Calculated properties

## CsMgZnCl5 [C2/c]
r2SCAN+rVV10 shifted to the HSE06 gap results
direct optical absorption onset E_onset at 1 μm⁻¹: 5.90 eV
computed absorption edge offset above Eg: 0.06 eV
direct optical absorption onset E_onset at 10 μm⁻¹: 6.59 eV
α_direct at λ = 589 nm: 0.00 per μm
theoretical maximum power conversion efficiency of a 0.5 μm thick solar cell from direct absorption: 0.0 %

## KLiNpCl6 [P-31c]
r2SCAN+rVV10 shifted to the HSE06 gap results
direct optical absorption onset E_onset at 1 μm⁻¹: 3.71 eV
computed absorption edge offset above Eg: 0.02 eV
direct optical absorption onset E_onset at 10 μm⁻¹: 4.92 eV
α_direct at λ = 589 nm: 0.00 per μm
theoretical maximum power conversion efficiency of a 0.5 μm thick solar cell from direct absorption: 0.4 %

## C6H22CuN4O8 [P-1]
r2SCAN+rVV10 shifted to the HSE06 gap results
direct optical absorption onset E_onset at 1 μm⁻¹: 5.82 eV
computed absorption edge offset above Eg: 1.82 eV
direct optical absorption onset E_onset at 10 μm⁻¹: 5.86 eV
α_direct at λ = 589 nm: 0.00 per μm
theoretical maximum power conversion efficiency of a 0.5 μm thick solar cell from direct absorption: 0.0 %

## tetragonal As2O5
r2SCAN shifted to the HSE06 gap results
direct optical absorption onset E_onset at 1 μm⁻¹: 4.65 eV
computed absorption edge offset above Eg: 0.96 eV
direct optical absorption onset E_onset at 10 μm⁻¹: 5.59 eV
α_direct at λ = 589 nm: 0.00 per μm
theoretical maximum power conversion efficiency of a 0.5 μm thick solar cell from direct absorption: 0.0 %

## GaTa(PO4)2(SO4) [Cc]
r2SCAN shifted to the HSE06 gap results
direct optical absorption onset E_onset at 1 μm⁻¹: 5.26 eV
computed absorption edge offset above Eg: 0.08 eV
direct optical absorption onset E_onset at 10 μm⁻¹: 5.54 eV
α_direct at λ = 589 nm: 0.00 per μm
theoretical maximum power conversion efficiency of a 0.5 μm thick solar cell from direct absorption: 0.0 %

## Rb2Cu2NiCl6 [P-1]
r2SCAN+U+rVV10 shifted to the HSE06 gap results
direct optical absorption onset E_onset at 1 μm⁻¹: 3.25 eV
computed absorption edge offset above Eg: 0.16 eV
direct optical absorption onset E_onset at 10 μm⁻¹: 3.34 eV
α_direct at λ = 589 nm: 0.00 per μm
theoretical maximum power conversion efficiency of a 0.5 μm thick solar cell from direct absorption: 2.4 %

## K5EuMo4O16 [P2/m]
r2SCAN shifted to the HSE06 gap results
direct optical absorption onset E_onset at 1 μm⁻¹: 3.39 eV
computed absorption edge offset above Eg: 0.23 eV
direct optical absorption onset E_onset at 10 μm⁻¹: 6.98 eV
α_direct at λ = 589 nm: 0.00 per μm
theoretical maximum power conversion efficiency of a 0.5 μm thick solar cell from direct absorption: 2.0 %

## Cs2UO2(P2O7) [Pmmn]
r2SCAN shifted to the HSE06 gap results
direct optical absorption onset E_onset at 1 μm⁻¹: 4.63 eV
computed absorption edge offset above Eg: 0.27 eV
direct optical absorption onset E_onset at 10 μm⁻¹: 4.96 eV
α_direct at λ = 589 nm: 0.00 per μm
theoretical maximum power conversion efficiency of a 0.5 μm thick solar cell from direct absorption: 0.0 %

## Sr4CoO6 [R-3c]
r2SCAN+U shifted to the HSE06 gap results
direct optical absorption onset E_onset at 1 μm⁻¹: 2.84 eV
computed absorption edge offset above Eg: 0.10 eV
direct optical absorption onset E_onset at 10 μm⁻¹: 2.95 eV
α_direct at λ = 589 nm: 0.00 per μm
theoretical maximum power conversion efficiency of a 0.5 μm thick solar cell from direct absorption: 6.4 %

## CsAgThS3 [Cmcm]
r2SCAN+rVV10 shifted to the HSE06 gap results
direct optical absorption onset E_onset at 1 μm⁻¹: 3.59 eV
computed absorption edge offset above Eg: 0.27 eV
direct optical absorption onset E_onset at 10 μm⁻¹: 3.94 eV
α_direct at λ = 589 nm: 0.00 per μm
theoretical maximum power conversion efficiency of a 0.5 μm thick solar cell from direct absorption: 1.1 %

## K3ScGe2O7 [P6_3/mmc]
r2SCAN shifted to the HSE06 gap results
direct optical absorption onset E_onset at 1 μm⁻¹: 5.52 eV
computed absorption edge offset above Eg: 0.64 eV
direct optical absorption onset E_onset at 10 μm⁻¹: 6.44 eV
α_direct at λ = 589 nm: 0.00 per μm
theoretical maximum power conversion efficiency of a 0.5 μm thick solar cell from direct absorption: 0.0 %

## Y3MoO6 [R-3]
r2SCAN+U shifted to the HSE06 gap results
direct optical absorption onset E_onset at 1 μm⁻¹: 3.60 eV
computed absorption edge offset above Eg: 0.34 eV
direct optical absorption onset E_onset at 10 μm⁻¹: 5.65 eV
α_direct at λ = 589 nm: 0.00 per μm
theoretical maximum power conversion efficiency of a 0.5 μm thick solar cell from direct absorption: 0.7 %

## Rb2W2O7 [P2_1/c]
r2SCAN shifted to the HSE06 gap results
direct optical absorption onset E_onset at 1 μm⁻¹: 4.56 eV
computed absorption edge offset above Eg: 0.63 eV
direct optical absorption onset E_onset at 10 μm⁻¹: 4.87 eV
α_direct at λ = 589 nm: 0.00 per μm
theoretical maximum power conversion efficiency of a 0.5 μm thick solar cell from direct absorption: 0.0 %

## AcH(CN2) [Cmcm]
r2SCAN shifted to the HSE06 gap results
direct optical absorption onset E_onset at 1 μm⁻¹: 4.64 eV
computed absorption edge offset above Eg: 0.05 eV
direct optical absorption onset E_onset at 10 μm⁻¹: 5.08 eV
α_direct at λ = 589 nm: 0.00 per μm
theoretical maximum power conversion efficiency of a 0.5 μm thick solar cell from direct absorption: 0.0 %

## K3NpCl7 [Cm]
r2SCAN+rVV10 shifted to the HSE06 gap results
direct optical absorption onset E_onset at 1 μm⁻¹: 3.23 eV
computed absorption edge offset above Eg: 0.01 eV
direct optical absorption onset E_onset at 10 μm⁻¹: 4.11 eV
α_direct at λ = 589 nm: 0.00 per μm
theoretical maximum power conversion efficiency of a 0.5 μm thick solar cell from direct absorption: 1.6 %

## CdSnSCl2 [Cmcm]
r2SCAN+rVV10 shifted to the HSE06 gap results
direct optical absorption onset E_onset at 1 μm⁻¹: 3.43 eV
computed absorption edge offset above Eg: 0.12 eV
direct optical absorption onset E_onset at 10 μm⁻¹: 3.93 eV
α_direct at λ = 589 nm: 0.00 per μm
theoretical maximum power conversion efficiency of a 0.5 μm thick solar cell from direct absorption: 1.5 %

## Nd3DyS6 [R-3]
r2SCAN+rVV10 shifted to the HSE06 gap results
remark: 4f levels left out
direct optical absorption onset E_onset at 1 μm⁻¹: 3.60 eV
computed absorption edge offset above Eg: 0.07 eV
direct optical absorption onset E_onset at 10 μm⁻¹: 3.84 eV
α_direct at λ = 589 nm: 0.00 per μm
theoretical maximum power conversion efficiency of a 0.5 μm thick solar cell from direct absorption: 0.9 %

## Rb2CdCl2F2 [I4/mmm]
r2SCAN+rVV10 shifted to the HSE06 gap results
direct optical absorption onset E_onset at 1 μm⁻¹: 5.70 eV
computed absorption edge offset above Eg: 0.29 eV
direct optical absorption onset E_onset at 10 μm⁻¹: 6.57 eV
α_direct at λ = 589 nm: 0.00 per μm
theoretical maximum power conversion efficiency of a 0.5 μm thick solar cell from direct absorption: 0.0 %

## Ba3Mo2O6N2 [R-3m]
r2SCAN shifted to the HSE06 gap results
direct optical absorption onset E_onset at 1 μm⁻¹: 4.54 eV
computed absorption edge offset above Eg: 0.20 eV
direct optical absorption onset E_onset at 10 μm⁻¹: 4.64 eV
α_direct at λ = 589 nm: 0.00 per μm
theoretical maximum power conversion efficiency of a 0.5 μm thick solar cell from direct absorption: 0.0 %

## C23H38N2O [C2]
r2SCAN+rVV10 shifted to the HSE06 gap results
direct optical absorption onset E_onset at 1 μm⁻¹: 6.15 eV
computed absorption edge offset above Eg: 0.49 eV
direct optical absorption onset E_onset at 10 μm⁻¹: 6.65 eV
α_direct at λ = 589 nm: 0.00 per μm
theoretical maximum power conversion efficiency of a 0.5 μm thick solar cell from direct absorption: 0.0 %

## C11H9F2NO2 [P-1]
r2SCAN+rVV10 shifted to the HSE06 gap results
direct optical absorption onset E_onset at 1 μm⁻¹: 3.65 eV
computed absorption edge offset above Eg: 0.19 eV
direct optical absorption onset E_onset at 10 μm⁻¹: 3.70 eV
α_direct at λ = 589 nm: 0.00 per μm
theoretical maximum power conversion efficiency of a 0.5 μm thick solar cell from direct absorption: 0.8 %

## CsKSrI4 [I4mm]
r2SCAN+rVV10 shifted to the HSE06 gap results
direct optical absorption onset E_onset at 1 μm⁻¹: 4.66 eV
computed absorption edge offset above Eg: 0.19 eV
direct optical absorption onset E_onset at 10 μm⁻¹: 5.38 eV
α_direct at λ = 589 nm: 0.00 per μm
theoretical maximum power conversion efficiency of a 0.5 μm thick solar cell from direct absorption: 0.0 %

## Cs3SrMg2H9 [P-3m1]
r2SCAN shifted to the HSE06 gap results
direct optical absorption onset E_onset at 1 μm⁻¹: 4.13 eV
computed absorption edge offset above Eg: 0.22 eV
direct optical absorption onset E_onset at 10 μm⁻¹: 4.78 eV
α_direct at λ = 589 nm: 0.00 per μm
theoretical maximum power conversion efficiency of a 0.5 μm thick solar cell from direct absorption: 0.0 %

## Na2TlCrF8 [Cmmm]
r2SCAN+U shifted to the HSE06 gap results
direct optical absorption onset E_onset at 1 μm⁻¹: 4.09 eV
computed absorption edge offset above Eg: 0.80 eV
α_direct at λ = 589 nm: 0.00 per μm
theoretical maximum power conversion efficiency of a 0.5 μm thick solar cell from direct absorption: 0.2 %

## MnNpTiO6 [P-31c]
r2SCAN+U shifted to the HSE06 gap results
direct optical absorption onset E_onset at 1 μm⁻¹: 2.75 eV
computed absorption edge offset above Eg: 0.11 eV
direct optical absorption onset E_onset at 10 μm⁻¹: 2.92 eV
α_direct at λ = 589 nm: 0.00 per μm
theoretical maximum power conversion efficiency of a 0.5 μm thick solar cell from direct absorption: 7.4 %

## AgPbICl2 [P21/m]
r2SCAN+rVV10 shifted to the HSE06 gap results
direct optical absorption onset E_onset at 1 μm⁻¹: 2.95 eV
computed absorption edge offset above Eg: 0.06 eV
direct optical absorption onset E_onset at 10 μm⁻¹: 3.56 eV
α_direct at λ = 589 nm: 0.00 per μm
theoretical maximum power conversion efficiency of a 0.5 μm thick solar cell from direct absorption: 5.0 %

## Ba3In(BO3)3 [R-3]
r2SCAN shifted to the HSE06 gap results
direct optical absorption onset E_onset at 1 μm⁻¹: 6.12 eV
computed absorption edge offset above Eg: 0.65 eV
direct optical absorption onset E_onset at 10 μm⁻¹: 6.40 eV
α_direct at λ = 589 nm: 0.00 per μm
theoretical maximum power conversion efficiency of a 0.5 μm thick solar cell from direct absorption: 0.0 %

## wurtzite MgTe
r2SCAN+rVV10 shifted to the HSE06 gap results
direct optical absorption onset E_onset at 1 μm⁻¹: 3.40 eV
computed absorption edge offset above Eg: 0.03 eV
direct optical absorption onset E_onset at 10 μm⁻¹: 4.34 eV
α_direct at λ = 589 nm: 0.00 per μm
theoretical maximum power conversion efficiency of a 0.5 μm thick solar cell from direct absorption: 1.6 %

## Ca2CuO2I [R-3m]
r2SCAN shifted to the HSE06 gap results
direct optical absorption onset E_onset at 1 μm⁻¹: 3.88 eV
computed absorption edge offset above Eg: 0.33 eV
direct optical absorption onset E_onset at 10 μm⁻¹: 4.07 eV
α_direct at λ = 589 nm: 0.00 per μm
theoretical maximum power conversion efficiency of a 0.5 μm thick solar cell from direct absorption: 0.1 %

## CeV3(BO3)4 [R32]
r2SCAN+U shifted to the HSE06 gap results
direct optical absorption onset E_onset at 1 μm⁻¹: 2.97 eV
computed absorption edge offset above Eg: 0.01 eV
direct optical absorption onset E_onset at 10 μm⁻¹: 5.59 eV
α_direct at λ = 589 nm: 0.00 per μm
theoretical maximum power conversion efficiency of a 0.5 μm thick solar cell from direct absorption: 2.0 %

## ZrBr4 [C2/c]
r2SCAN+rVV10 shifted to the HSE06 gap results
direct optical absorption onset E_onset at 1 μm⁻¹: 3.86 eV
computed absorption edge offset above Eg: 0.25 eV
direct optical absorption onset E_onset at 10 μm⁻¹: 4.04 eV
α_direct at λ = 589 nm: 0.00 per μm
theoretical maximum power conversion efficiency of a 0.5 μm thick solar cell from direct absorption: 0.2 %

## Li3Y2ScS6 [C2/m]
r2SCAN shifted to the HSE06 gap results
direct optical absorption onset E_onset at 1 μm⁻¹: 3.80 eV
computed absorption edge offset above Eg: 1.00 eV
direct optical absorption onset E_onset at 10 μm⁻¹: 3.94 eV
α_direct at λ = 589 nm: 0.00 per μm
theoretical maximum power conversion efficiency of a 0.5 μm thick solar cell from direct absorption: 0.4 %